1. sinoite (Si<sub>2</sub>ON<sub>2</sub>), element: N, hole: half: r2SCAN, with half a hole energy of the first inflection point in the half-core-hole (HCH) nitrogen K-edge XANES 401.9 eV, photon energy of the first N 1s absorption maximum with half a core electron removed 405.19 eV, N 1s X-ray absorption cross section at the lowest-energy peak with half an electron removed from the core level 1.916 Mb, energy of the strongest N K-edge peak with a half core hole 405.2 eV